First-principles data

## triclinic InNiF6 in P-1, #2, at 600 kelvin
r2SCAN+U results
single-grain lattice thermal conductivity κl (a axis, 100 nm grain): 2.0 W/(m K)
lattice thermal conductivity along the b axis within a single 100 nm grain: 2.2 W/(m K)
intragrain lattice thermal conductivity along c for a grain size of 100 nm: 2.4 W/(m K)

## YB6 in Pm-3m, In substituting for Y, 1 in 8
PBEsol results
D(E) averaged from about 0.4 eV below to about 0.4 eV above EF: 0.109 states/eV per atom

## monoclinic VNb2S6 in C2/m, #12
r2SCAN+rVV10 results
electric field gradient Vzz at Nb: -5.65 ×10²¹ V/m²
asymmetry parameter η of the Nb EFG tensor: 0.20
modulus of the niobium nuclear quadrupole coupling e²Qq/h: 43.7 MHz
highest ν_NQR(Nb): 7.26 MHz
electric field gradient Vzz at V: -3.03 ×10²¹ V/m²
asymmetry parameter η of the V EFG tensor: 0.19

## hexagonal La2O3, fluorine–vacancy complex (F_O–v_O)
HSE06 results
double acceptor level (-/2-) above Ev: 4.91 eV
double acceptor level (-/2-) below Ec: 0.40 eV

## C15H11NO in P-1
r2SCAN+rVV10 shifted to the HSE06 gap results
long-wavelength refractive index: 1.93
ε∞: 3.72
n at 589 nm: 2.04
Δn(λ → ∞): 0.610
birefringence at a wavelength of 589 nm: 0.759
V-number: 10

## α-IrLi2O3 in C2/m, #12
vdW-DF-cx results
heat of formation: -1.46 eV per atom

## orthorhombic Pt2Co3Mo3 in Pmm2, #25
PBEsol+DMFT results
maximum dynamically screened moment of a d shell in the paramagnetic state: 0.941 Bohr magnetons
largest instantaneous d-shell magnetic moment: 1.800 Bohr magnetons
effective mass enhancement: 1.993

## monoclinic PbK2Cl4F2 in C2/m, #12
r2SCAN+rVV10 results
electron band mass: 0.73 m₀